First-principles data

PtPdRh$_6$ (No. 12)
functional: DFT (r2SCAN)
D(E$_F$): 1.38 per eV per atom

Zn$_4$AgCa$_2$Ge$_3$ (No. 115)
functional: DFT (r2SCAN)
K$_0$: 71 GPa